Simulation summary

When tetragonal ordered AmZr0.5Ti0.5O3 (space group I4/m) is calculated with r2SCAN+U, the m(Am) is 6.16 μB, the m(Zr) is 0.06 μB and the m(Ti) is 0.28 μB.
When tetragonal Sr2NiSbN (space group P4/mmm) is calculated with r2SCAN, the spectral position of the reflectivity minimum is 430 nm and the reflectance R(λ_dip) is 33 %.
When Be (0001) on a Lu (0001) substrate is calculated with r2SCAN+rVV10, the ideal work of separation (W_sep) is 3.39 J/m2, the minimum interfacial distance is 2.61 Å and the contact potential difference Φ(Be) − Φ(Lu) is 1.88 eV.
We ran HSE06 on the (11-20) face of trigonal CsCrVCl6 (cesium chromium vanadium chloride) (space group P312) (t_film = 12.4 Å) and found that its net spin moment is 0.7 Bohr magnetons per atom.
We ran r2SCAN+rVV10 on Fdd2 PdF4(100) on P42/mnm SnO2(101) and found that its minimum interfacial distance is 1.90 Å.
We ran r2SCAN on triclinic CuAuF4 (copper gold fluoride) (space group P-1) and found that its elastic stiffness constant C44 is 22.0 GPa, its elastic stiffness constant C55 is 17.4 GPa, its elastic stiffness constant C66 is 11.2 GPa, its elastic stiffness constant C14 is 1.2 GPa, its elastic stiffness constant C15 is 3.6 GPa and its elastic stiffness constant C16 is -7.1 GPa.
We ran r2SCAN+rVV10 on monoclinic ordered Ba3As1.5P0.5 (space group P21/c) and found that its E_f is -1.3 eV per atom.
When orthorhombic CsCu5S3 is calculated with r2SCAN, the b-axis hole effective mass is 0.24 m₀ and the hole effective mass along the a axis is 3.8 m₀.